compound; space group; system; functional; remark; result
La3Co2Sn7; Cmmm; -; r2SCAN+rVV10; -; "crystallographic density Dx 7.76 g cm⁻³; energy above the convex hull of competing phases 3 meV per atom; atomization energy per atom 4.50 eV atom⁻¹; density of states at the Fermi level 0.61 per eV per atom"
La7Ta3W4O30; P-1; -; r2SCAN shifted to the HSE06 gap; -; "n(0) 2.14; electronic part of the relative permittivity (εel) 4.58; refractive index n (λ = 589 nm) 2.19; long-wavelength birefringence 0.127; refractive-index anisotropy at 589 nm 0.139; reciprocal dispersive power 32"
KAcS2; R-3m; -; r2SCAN+rVV10; -; "Vzz(K) -0.63 ×10²¹ V/m²; (Vxx − Vyy)/Vzz at the K site 0.00; size of the K NMR quadrupolar coupling CQ 0.918 MHz; highest nuclear quadrupole resonance frequency of potassium 0.459 MHz; Vzz(Ac) 13.4 ×10²¹ V/m²; (Vxx − Vyy)/Vzz at the Ac site 0.00"
BaGa4O7; Pmn21; -; r2SCAN; -; "electronic part of the relative permittivity (εel) 3.28; lattice contribution to the static dielectric constant 9.38; refractive index (RI) 1.81; birefringence Δn 0.012; reflectivity below the band gap 0.083; electronic dipole polarizability 17.6 Å³ per formula unit"
Ga(010)/SrHfO3(001) (orthorhombic perovskite type) interface; -; -; r2SCAN+rVV10; this method failed a lab check: a work of adhesion's change between two substrates; "work of separation W_sep 1.25 J m⁻²; min(W_sep, 2γ_metal) 1.25 J m⁻²; wetting angle θ 93 °"
Ca2MgSbAs; Cmc2_1; -; r2SCAN and r2SCAN+rVV10; -; "largest component of the Pockels tensor 1.28 pm/V; largest product of the cubed refractive index and the Pockels coefficient 30.8 pm/V; largest electro-optic n³r normalised to the permittivity along the field 2.09 pm/V"
MnAl; Pm-3m; Bi_Mn, substituted fraction x = 1/16; r2SCAN; doubtful; total magnetic moment per cell 48.1 μ_B
YCoGe2; Immm; -; r2SCAN; -; "CIE L* 73; CIELAB a* (+ red, − green) -1; b* 1; CIE 1976 a,b chroma 1"
Au5Al; C2/m; -; r2SCAN; -; calculated band-gap energy 0.0 eV
CuAl(001) [C2/m] contact on Ge2Sb2Te5(0001) [P-3m1]; -; -; r2SCAN+rVV10 with HSE06 band edges; this method failed a lab check: a barrier's change between two metals on one substrate; "Schottky barrier height for electrons 0.128 eV; Schottky barrier height for holes 0.205 eV"
AgMgUS4; Imma; -; r2SCAN; -; "electron effective mass along the c axis 3.2 m_0; electron effective mass along a 4.1 m_0; electron effective mass along the b axis 49 m_0"
ordered ZnSi0.5Ge0.5P2; Pm; superlattice with a 1 + 1 repeat; r2SCAN; -; "avg. distance from Ge to its 4 NNs 2.386 Å; avg. distance from Si to its 4 NNs 2.316 Å"
Pd6Cu2Sn; C2/m; -; r2SCAN; -; "unscreened free-electron (Drude) plasma energy 4.36 eV; minimum unscreened plasma energy over polarizations 3.72 eV; −ε′/ε″ (633 nm) 0.57; solar energy absorption of an opaque layer 32 %; T_vis of a 10 nm film 24 %; width of the photon-energy range with hyperbolic dispersion 0.00 eV"
CuTlSe2; I-42d; -; r2SCAN; without LO-TO splitting; highest Γ-point phonon frequency 191 1/cm
MnIr8; I4/mmm; -; r2SCAN; -; bulk elastic modulus 331 GPa
V6GeSb; Pm-3; -; r2SCAN; -; "reflectance at a wavelength of 450 nm 58 %; reflectance at a wavelength of 550 nm 60 %; reflectance at a wavelength of 633 nm 63 %; reflectance at a wavelength of 650 nm 63 %"
Tb2MgPd2; P4/mbm; -; r2SCAN; -; "partial DOS of Tb 5d states at EF per eV and Tb atom 1.16; partial DOS of Pd 4d states at EF per eV and Pd atom 0.12"
MgCuAl; Amm2; -; r2SCAN; -; "interband part of Im ε(ω) at a photon energy of 0.5 eV 130; interband part of Im ε(ω) at a photon energy of 0.75 eV 106; interband part of Im ε(ω) at a photon energy of 1 eV 71; interband part of Im ε(ω) at a photon energy of 1.25 eV 59; interband part of Im ε(ω) at a photon energy of 1.5 eV 41; interband part of Im ε(ω) at a photon energy of 2 eV 29"
3R-CuInO2; -; In_Cu; HSE06; further charges may be stable; "(+/2+) CTL above the VBM 0.23 eV; (+/2+) CTL below the CBM 1.46 eV; (0/+) CTL above the VBM 1.11 eV; (0/+) CTL below the CBM 0.58 eV"
C26H29NO6; P1; -; r2SCAN+rVV10 shifted to the HSE06 gap; -; "refractive index at 589 nm in a direction 17° from the a axis 1.70; refractive index (589 nm, 27° from c) 1.71; real part of the refractive index at 589 nm with the electric field 35° off the b axis 1.83"
Sr(0001) [P6_3/mmc] on top of SbI3(0001) [R-3]; -; -; r2SCAN+rVV10; this method failed a lab check: work of separation; work of separation W_sep 1.99 J m⁻²
Y2Ni3Ga; P63/mmc; -; r2SCAN; -; "11 component of the elastic stiffness tensor in Voigt notation 208 GPa; 12 component of the elastic stiffness tensor in Voigt notation 57.1 GPa; 13 component of the elastic stiffness tensor in Voigt notation 77.0 GPa; 33 component of the elastic stiffness tensor in Voigt notation 207 GPa; 44 component of the elastic stiffness tensor in Voigt notation 38.7 GPa"
amorphous Si55Y40B5 oxide; -; -; r2SCAN+rVV10; a learned potential made the glass; "electronic contribution to the dielectric constant 2.84; static permittivity εs 9.30"
BaMnF4; I4/mcm; -; HSE06; -; calculated lowest direct bandgap 4.77 eV